Computed values

Task: estimate the r2SCAN+rVV10 result for MgIn2F8 (C2/m).
Answer: formation energy -3.1 eV/atom

Task: estimate the DFT-LDA result for Ga3Al3N4P2 (P3m1, trigonal) (remark: doubtful: it includes the strain energy of another functional's geometry).
Answer: formation energy -0.7 eV/atom